Simulation summary

At the r²SCAN level, tetragonal Fe$_{2}$Pt$_{9}$In intermetallic (P4/mmm, No. 123) (remark: metallic, and in good metals electrons carry most of the heat) shows a bulk over shear modulus of 2.91, a longitudinal sound speed of 4.37 km/s, a transverse sound speed of 2.12 km/s, a mean sound speed of 2.39 km/s, a Debye temperature of 287 K and a minimum lattice thermal conductivity of 0.78 W/(m K).
According to r2SCAN+rVV10, amorphous In67Si15Sn10Zn8 oxide (remark: a learned potential made the glass; this method failed its lab check; its conductivities tend to be low) has a Allen-Feldman thermal conductivity (100 K) of 0.410 W/(m K), a Allen-Feldman thermal conductivity (150 K) of 0.534 W/(m K), a Allen-Feldman thermal conductivity (200 K) of 0.617 W/(m K), a Allen-Feldman thermal conductivity (250 K) of 0.674 W/(m K), a Allen-Feldman thermal conductivity (400 K) of 0.760 W/(m K) and a Allen-Feldman thermal conductivity (500 K) of 0.786 W/(m K).
According to r²SCAN, the (010) surface of MgAl6GeP8 (Pmn21) has a surface energy of 0.8 J/m2.
At the r2SCAN+rVV10 level, P213 CoSi(110) on I4/mmm Ba2ZnN2(110) shows a shortest distance across of 1.69 Å and an interface dipole of 3.09 eV.
At the r²SCAN level, trigonal BiGeSbO$_{6}$ (P312, No. 149) shows a net magnetic moment of 0.0 μB/atom.
At the r²SCAN level, monoclinic Na$_{2}$Cu(CO$_{3}$)(SO$_{4}$) (P2$_{1}$/m, No. 11) shows a volume of 13 Å³/atom.
At the r²SCAN level, La2MgIr2 (P4/mbm) shows a theoretical band gap with spin-orbit coupling of 0.00 eV.
According to r²SCAN, YMg9Cu3 (C2/m) has a colour CIELAB (L*) of 87, a colour CIELAB (a*) of -1, a colour CIELAB (b*) of 1 and a colour CIELAB (C*) of 1.
At the HSE06 + SOC level, holes in GeS2 (I-42d) shows a Seebeck coefficient at 300 K (doping 1e+18 per cm³) of 529 μV/K, a Seebeck coefficient at 300 K (doping 1e+19 per cm³) of 341 μV/K, a Seebeck coefficient at 300 K (doping 1e+20 per cm³) of 208 μV/K and a Seebeck coefficient at 300 K (doping 1e+21 per cm³) of 134 μV/K.
According to r²SCAN, NaOsF6 (Fm-3m) has a field gradient Vzz (Na) of 0.00 ×10²¹ V/m², a field gradient Vzz (F) of 14.5 ×10²¹ V/m² and a field gradient's asymmetry (F) of 0.00.
At the r2SCAN+rVV10 level, orthorhombic CsCuCl$_{2}$F (Fmmm, No. 69) shows a formation energy of -1.7 eV/atom.
At the r²SCAN level, trigonal In$_{2}$GaP$_{3}$ (indium gallium phosphide) (P3m1, No. 156) (under biaxial strain of -2.25% in the (0001) plane) shows a lowest optical phonon at the zone centre (negative if imaginary) of 50.44 cm⁻¹, a mean lattice thermal conductivity at 300 K of 38.96 W/(m K), a lattice thermal conductivity across the c axis at 300 K of 39.83 W/(m K), a lattice thermal conductivity along the c axis at 300 K of 37.22 W/(m K) and a mean lattice thermal conductivity at 300 K with a single isotope of each element of 39.83 W/(m K).
At the r²SCAN level, an Ir atom occupying a Si site (IrSi) in a-SiNO (atomic ratio Si:N:O = 40:40:20) (avg. over sites) (remark: the same calculation in HSE06 failed its lab check in oxides; a learned potential made the glass) shows a transition level above valence band (+1/0) of 0.41 eV, a transition level above valence band (0/-1) of 1.54 eV and a transition level above valence band (-1/-2) of 2.62 eV.
According to r²SCAN, LaMgAg2Al2 (P-3m1) has a colour CIELAB (L*) of 76, a colour CIELAB (a*) of -2, a colour CIELAB (b*) of -2 and a colour CIELAB (C*) of 3.
According to GGA-PBEsol, cubic MgZrIrIn intermetallic (F$\bar{4}$3m, No. 216) (under biaxial strain of +1.5% in the (001) plane) has a lowest optical phonon at the zone centre (negative if imaginary) of 126.3 cm⁻¹.
According to r²SCAN, La$_{2}$Ni$_{3}$ on top of GaAs(001) has an interface energy of -1.74 J/m².
At the r²SCAN level, orthorhombic Sr$_{2}$RhCu intermetallic (Amm2, No. 38) shows a wavelength (dip in reflectance) of 440 nm and a reflectance (dip in reflectance) of 44 %.
According to r2SCAN+rVV10, the (010) surface of CuCdAlTe3 (Cm) (ending in CuCdAlTe3 over CuCdAlTe3, from the bulk band edges) has a surface electron affinity of 3.8 eV.
According to HSE12s, trigonal La$_{3}$Rh$_{9}$B$_{2}$Ge (P$\bar{3}$m1, No. 164) has a density of states within about 0.4 eV of the Fermi level of 0.431 states/eV per atom.
According to DD-RSH-CAM, a N antisite on the O site (NO) in orthorhombic Zn(NH$_{3}$)CO$_{3}$ (Pna2$_{1}$, No. 33) (crystallographic site 4a located at 0.01, 0.11, 0.72) has a transition level above valence band (+1/0) of 0.84 eV, a transition level below conduction band (+1/0) of 8.08 eV, a transition level above valence band (0/-1) of 5.30 eV and a transition level below conduction band (0/-1) of 3.61 eV.
At the r²SCAN level, a self-trapped electron polaron in β-Li$_{3}$PO$_{4}$ (Pmn2$_{1}$, No. 31) (remark: no self-trapped carrier was found) shows a trapping energy of 0.00 eV.
According to r2SCAN+U shifted to the HSE06 gap, MnSeO3 (P21/c) has a refractive index at long wavelengths of 1.83, an electronic permittivity of 3.35, a refractive index at 589 nm of 1.87, a birefringence at long wavelengths of 0.067, a birefringence at 589 nm of 0.071 and a Abbe number of 33.
According to r²SCAN, triclinic FePtCo$_{2}$Mn$_{4}$Pd$_{4}$ (P1, No. 1) (superlattice with 4/4 periodicity) (remark: doubtful) has a formation energy of -0.1 eV/atom.
At the r²SCAN level, hexagonal Zr$_{4}$AuC$_{2}$Sb (P$\bar{6}$m2, No. 187) shows a states at the Fermi level of 0.64 per eV per atom.